Computed values

At the HSE06 level, BaMgS2O8 (P-3m1) shows a mass density of 3.462 g cm⁻³, a mean NN distance of 1.628 Å, an a of 5.143 Å, a unit-cell edge length c of 7.408 Å and an average of the 6 shortest interatomic distances from the Ba site of 2.878 Å.

According to r²SCAN, BaLu2O4 (Pnma) has a mass density of 8.79 g cm⁻³, an E_compound − E_competing phases of -5 meV atom⁻¹ and an energy of cohesion of 6.69 eV per atom.

At the r²SCAN+rVV10 level, amorphous arsenic-antimony-tellurium-selenium (28 at.% As, 6 at.% Sb, 52 at.% Te and 14 at.% Se) (remark: a learned potential made the glass) shows a ρ of 5.26 g cm⁻³.

According to PBEsol, Sn3GeSe8 (C2) has a mass density of 4.964 g cm⁻³, a mean NN distance of 2.474 Å, an a of 8.268 Å, a lattice parameter b of 10.37 Å, a unit-cell edge length c of 8.281 Å and a β angle of the conventional unit cell of 90.04 degrees.

According to r²SCAN, B2 TbCd has a mass density of 8.63 g cm⁻³ and an elastic anisotropy index Aᵁ of 1.7.

According to PBEsol, Mg2B (P-3m1) has a mass density of 2.09 g cm⁻³, an E_compound − E_competing phases of 18 meV atom⁻¹ and a DOS at E_F of 0.30 per eV per atom.

At the r²SCAN level, B2 ScIr (Pm-3m) shows a mass density of 11.88 g cm⁻³, an E_compound − E_competing phases of -122 meV atom⁻¹, an energy of cohesion of 6.70 eV per atom and a DOS at E_F of 0.19 per eV per atom.

At the r²SCAN+rVV10 level, Bi3Fe5O12 garnet shows a mass density of 7.38 g cm⁻³, an E_compound − E_competing phases of 7 meV atom⁻¹ and an energy of cohesion of 4.91 eV per atom.